Calculated properties

| compound | space group | method | calculated E<sub>g</sub>^SOC [eV] |
|---|---|---|---|
| Rb<sub>12</sub>Th<sub>6</sub>P<sub>2</sub>Se<sub>17</sub> | #1 | DFT-HSE06 | 1.91 |